Simulation summary

SrCoGe2O6 [C2/c], at 300 K
functional: r2SCAN+U
heat-carrier mean free path (median): 35 nm
median group velocity of heat-carrying phonons: 2.8 km s⁻¹
median relaxation time of heat-carrying phonons: 11 ps

SnSiGe2 [Pmc2_1], neutral Ge vacancy defect (Vac_Ge) (site 1 of 2), calculated in a cell of 32 atoms
functional: hybrid DFT (HSE06)
largest single-site spin moment (m_max): 0.139 Bohr magnetons

3C-gallium phosphide, Ga vacancy defect (Vac_Ga)
functional: r2SCAN with HSE06 band edges
remark: further charges may be stable
luminescence band width at room temperature for capture of a hole by the defect with charge 0: 0.32 eV

LiScSi2O6 [C2/c]
functional: DFT (r2SCAN)
electron Fröhlich coupling constant: 6.27
mean polar LO phonon energy: 85 meV

Mg3MnAu12 [P4/mmm]
functional: DFT (r2SCAN)
density of states at the Fermi level with spin-orbit coupling: 0.30 per eV per atom

tungsten oxytetrachloride (WOCl4) [I4], at a temperature of 300 K
functional: r2SCAN+rVV10
50% thermal conductivity accumulation frequency: 52 1/cm
90% thermal conductivity accumulation frequency: 373 1/cm

LaAg3 [Cmcm]
functional: DFT (r2SCAN)
n(La 5d) per atom summed over filled states: 2.3
normalized first moment of the occupied La 5d projected density of states about E_F: -2.27 eV
n(La 4f) per atom summed over filled states: 0.2
normalized first moment of the occupied La 4f projected density of states about E_F: -2.06 eV
n(Ag 4d) per atom summed over filled states: 9.8
normalized first moment of the occupied Ag 4d projected density of states about E_F: -5.07 eV

P6/mmm CoSn(10-10) on P-4m2 AlInP2(001) [zincblende (100)]
functional: r2SCAN+rVV10 with HSE06 band edges
remark: this method failed a lab check: a barrier's change between two metals on one substrate
electron barrier height: 1.26 eV
hole barrier height: 0.93 eV

TaRuSb [F-43m], O on Sb's site
functional: hybrid DFT (HSE06)
remark: further charges may be stable
acceptor ionization energy (-1/0): 0.55 eV
acceptor level (-1/0) below E_c: 0.75 eV
transition level (-3/-1) above E_v: 1.06 eV
transition level (-3/-1) below E_c: 0.23 eV

Sc2OsGa [P4/mmm]
functional: DFT (r2SCAN)
cell volume per atom: 17.6 Å³/atom

SbS6IF6 [P2/c]
functional: r2SCAN+rVV10
n(I 5p) per atom summed over filled states: 4.8
band center ε_5p − E_VBM of occupied I states: -1.43 eV
n(F 2p) per atom summed over filled states: 5.6
band center ε_2p − E_VBM of occupied F states: -3.96 eV

Ce2Sc3Si4 [Pnma]
functional: DFT (r2SCAN)
Ce 5d partial density of states at the Fermi level per eV per Ce atom: 0.79
Ce 4f partial density of states at the Fermi level per eV per Ce atom: 1.40
Sc 3d partial density of states at the Fermi level per eV per Sc atom: 0.98
Si 3p partial density of states at the Fermi level per eV per Si atom: 0.16

Ca2PtIn [P4/mmm]
functional: PET-MAD-S 1.6 (machine-learned potential)
lowest zone-centre optic mode frequency (negative when imaginary): 79.75 1/cm

alpha-quartz silica [P3_221], B–Ga defect pair (B_Si–Ga_Si)
functional: PBE0
double acceptor level (-2/-1) above E_v: 4.04 eV

benitoite-type KMgP3O9, O vacancy defect (Vac_O), 12l site at (0.07, 0.41, 0.12)
functional: r2SCAN with HSE06 band edges
remark: further charges may be stable
double donor level (+1/+2) above E_v: 1.34 eV
double donor level (+1/+2) below E_c: 5.67 eV
donor level (0/+1) above E_v: 1.72 eV
donor ionization energy (0/+1): 5.30 eV

Na2Pb3S4 [C2/m]
functional: r2SCAN+rVV10
average QTAIM charge of Na: 0.84 e
average QTAIM charge of Pb: 1.01 e
average QTAIM charge of S: -1.18 e

Ti3Nb2Al2C3 [R-3m], neutral interstitial C (C_i), calculated in a cell of 40 atoms
functional: r2SCAN+D3(BJ)
D(E) averaged from about 0.4 eV below to about 0.4 eV above E_F: 0.358 states/eV per atom

Cr2GaC MAX phase [P63/mmc]
functional: PBEsol, quasi-harmonic to first order
average linear thermal expansion coefficient at room temperature (PBEsol): 9.0 ppm/°C
mean linear CTE (300–1000 K, PBEsol): 10.5 ppm/°C
thermodynamic Gruneisen parameter γ_th from PBEsol at room temperature: 1.65
thermal pressure coefficient αK_T at room temperature (PBEsol): 5.12 MPa/K

NbW2Te2Se4 [P3m1]
functional: r2SCAN+rVV10
cell volume per atom: 23.2 Å³/atom

Zr6N5 [C2/m]
functional: DFT (r2SCAN)
cell volume per atom: 13.2 Å³/atom

double perovskite Ba2MgTeO6, at a temperature of 600 K
functional: DFT (r2SCAN)
50% thermal conductivity accumulation frequency: 68 1/cm
90% thermal conductivity accumulation frequency: 204 1/cm

Ti2FeNiPt2Ga2 [P-4m2]
functional: DFT (r2SCAN)
ħω_p: 3.10 eV
square root of the mean-square Fermi velocity: 3.26 ×10⁵ m/s
ρ_0 × λ: 17.7 ×10⁻¹⁶ Ω m²
plasma frequency along the direction where it is lowest: 3.08 eV
ω_p,max: 3.12 eV
resistivity scaling figure of merit ρλ for the best axis: 17.2 ×10⁻¹⁶ Ω m²

Ti2ReCo2Be [P4/mmm]
functional: DFT (PBEsol)
cell volume per atom: 12.1 Å³/atom

YAuO3 [P21/m]
functional: DFT (r2SCAN)
second-order elastic constant C11: 191 GPa
second-order elastic constant C12: 78.0 GPa
second-order elastic constant C13: 95.9 GPa
second-order elastic constant C22: 299 GPa
second-order elastic constant C23: 90.6 GPa
second-order elastic constant C33: 302 GPa